CdZn3Hg2S5Se [Cm]
functional: DFT (PBEsol)
lowest optical phonon at the zone centre (negative if imaginary): 16.72 cm⁻¹

monoclinic ordered In0.2Ga0.6Al0.2As0.4Sb0.6 [No. 8], 1.5 GPa
functional: DFT (PBEsol)
lowest optical phonon at the zone centre (negative if imaginary): 34.31 cm⁻¹

cubic intermetallic CaYCuZn [No. 216]
functional: HSEsol
lowest optical phonon at the zone centre (negative if imaginary): 72.14 cm⁻¹

orthorhombic lithium thallium bromide LiTlBr2 [No. 63]
functional: DFT (PBEsol)
lowest optical phonon at the zone centre (negative if imaginary): -29.16 cm⁻¹
mean electronic relative permittivity: 4.249
long-wavelength refractive index (mean over directions): 2.061

orthorhombic lithium indium sulfide LiInS2 [No. 31]
functional: r2SCAN meta-GGA
lowest optical phonon at the zone centre (negative if imaginary): 61.76 cm⁻¹
mean lattice thermal conductivity at 300 K: 5.835 W/(m K)
mean lattice thermal conductivity at 300 K with a single isotope of each element: 5.881 W/(m K)
expt.: LiInS2 (Pna21): thermal conductivity = 0.076 W/(cm K)

In5N2PAs2 [Cm]
functional: DFT (PBEsol)
lowest optical phonon at the zone centre (negative if imaginary): 40.66 cm⁻¹

trigonal ordered ZnSe0.125Te0.875 [No. 156], ε_biax = -2% in the (10-10) plane
functional: r2SCAN meta-GGA
lowest optical phonon at the zone centre (negative if imaginary): 20.52 cm⁻¹

cubic barium zirconium lead oxide Ba4Zr3PbO12 [No. 229], +1.6% [111] uniaxial strain, lateral dimensions fixed
functional: DFT (PBEsol)
lowest optical phonon at the zone centre (negative if imaginary): -33.06 cm⁻¹

rhombohedral TaAg3S3Te [No. 160]
functional: PET-MAD-S 1.6 (machine-learned potential)
lowest optical phonon at the zone centre (negative if imaginary): 29.67 cm⁻¹
mean lattice thermal conductivity at 300 K: 0.768 W/(m K)
lattice thermal conductivity across the c axis at 300 K: 0.792 W/(m K)
lattice thermal conductivity along the c axis at 300 K: 0.718 W/(m K)
mean lattice thermal conductivity at 300 K with a single isotope of each element: 0.768 W/(m K)

orthorhombic nickel silicide Ni5Si [No. 65]
functional: MACE-MPA-0 (machine-learned potential)
lowest optical phonon at the zone centre (negative if imaginary): 159.1 cm⁻¹

orthorhombic POF [No. 33]
functional: PET-OMat-S+D3(BJ) (machine-learned potential)
lowest optical phonon at the zone centre (negative if imaginary): 22.58 cm⁻¹

rhombohedral indium lead chloride In2PbCl6 [No. 146], cell parameters taken from In2PbBr6
functional: DFT (PBEsol)
lowest optical phonon at the zone centre (negative if imaginary): 35.18 cm⁻¹
mean electronic relative permittivity: 3.560
long-wavelength refractive index (mean over directions): 1.887
birefringence (extraordinary less ordinary index): 0.006

tetragonal PdCaSiN [No. 129]
functional: DFT (PBEsol)
lowest optical phonon at the zone centre (negative if imaginary): 107.9 cm⁻¹
resistivity from phonons at 300 K (in the basal plane): 23.32 μΩ cm
resistivity from phonons at 300 K (along c): 42.68 μΩ cm
electron-phonon coupling constant λ: 0.366
electrons' mean free path at 300 K: 9.944 nm

cubic intermetallic TiAuGa [No. 216]
functional: DFT (PBEsol)
lowest optical phonon at the zone centre (negative if imaginary): 182.1 cm⁻¹
birefringence (extraordinary less ordinary index): 0.000

tetragonal GaB2N2P [No. 119], ε_biax = +1.2% in the (001) plane
functional: PET-OMat-S (machine-learned potential)
lowest optical phonon at the zone centre (negative if imaginary): 217.9 cm⁻¹

rhombohedral magnesium scandium carbide MgSc2C [No. 166], cell parameters taken from MgSc2O
functional: r2SCAN meta-GGA
lowest optical phonon at the zone centre (negative if imaginary): 116.4 cm⁻¹
resistivity from phonons at 300 K (in the basal plane): 19.22 μΩ cm
resistivity from phonons at 300 K (along c): 184.4 μΩ cm
electron-phonon coupling constant λ: 0.220
electrons' mean free path at 300 K: 8.649 nm